Computed values

With r²SCAN+U+rVV10, we obtain for Ag5CrBr8 (Cmmm) a volume per atom of 25.9 Å³/atom.